LaAu2HgCd8 (No. 141) by DFT (r2SCAN) => unit-cell volume (Z = 4) 1048 Å³
WMn2Al (No. 123) by rMS-RPBEl => unit-cell volume 51.30 Å³, number of atoms in the cell 4
In3AlP3As (No. 38) by MACE-MPA-0 (machine-learned potential) => unit-cell volume 411.6 Å³, number of formula units Z 2
Na2Hg (No. 140) by DFT (PBE) => unit-cell volume 366.5 Å³, number of atoms in the cell 12
AcCuOTe (No. 129) by DFT (r2SCAN) => unit-cell volume 174.7 Å³, number of atoms in the cell 8
Ge4W3N9 (No. 187) by DFT (r2SCAN) => unit-cell volume (16 atoms) 181.0 Å³, volume per atom 11.31 Å³
InAl2Ga2Sb5 (No. 44) by MACE-MPA-0+D3(BJ) (machine-learned potential) => unit-cell volume 596.6 Å³, number of formula units Z 2
CuS (cupric sulfide) (No. 59) by DFT (PBE) => unit-cell volume 74.60 Å³, number of formula units Z 2, volume per atom 18.65 Å³
RbLiTe (No. 129) by DFT (r2SCAN) => unit-cell volume (6 atoms) 195.4 Å³
PtAu4 (No. 87) by vdW-DF3-opt2 => unit-cell volume 169.7 Å³, number of atoms in the cell 10
BAl3N2As2 (P3m1) by hybrid DFT (HSE06) => unit-cell volume 117.0 Å³, number of formula units Z 1, volume per atom 14.62 Å³
Ba2In7Sn (P-4m2) by DFT (PBEsol) => unit-cell volume (Z = 1) 296.1 Å³
BiAl(BO3)2 (No. 148) by hybrid DFT (HSE06) => unit-cell volume (hexagonal axes) 305.1 Å³, number of atoms in the cell 30
BaCr2Si2O8 (No. 164) by PBE+U => unit-cell volume 212.3 Å³, number of atoms in the cell 13
ordered AlI0.5Cl0.5Br2 (No. 1) by PET-OMat-S+D3(BJ) (machine-learned potential) => unit-cell volume (8 atoms) 224.3 Å³, volume per atom 28.04 Å³
PbTa2V2O11 (No. 166) by DFT (r2SCAN) => unit-cell volume (hexagonal axes) 726.6 Å³, number of atoms in the cell 48
layered perovskite LiLaNb2O7 (No. 119) by DFT (LDA) => unit-cell volume (22 atoms) 281.6 Å³
PdSb2 (palladium diantimonide) (No. 58) by hybrid DFT (HSE06) => unit-cell volume (6 atoms) 141.0 Å³, volume per atom 23.50 Å³
Sn3PbSe3S (No. 123) by DFT (r2SCAN) => unit-cell volume 216.9 Å³, number of formula units Z 1
Tl2CeU3O12 (No. 166) by DFT (r2SCAN) => unit-cell volume (hexagonal axes, 54 atoms) 1086 Å³
Pb2TeS (No. 69) by DFT (PBEsol) => unit-cell volume 883.5 Å³, number of formula units Z 8, volume per atom 27.61 Å³
TiV3O8 (No. 71) by DFT (PBE) => unit-cell volume (Z = 2) 243.1 Å³
Nb3SnTe6 (No. 182) by DFT (PBEsol) => unit-cell volume 564.1 Å³, number of atoms in the cell 20
LaCo4Ni (No. 65) by DFT (PBEsol) => unit-cell volume 165.9 Å³, number of formula units Z 2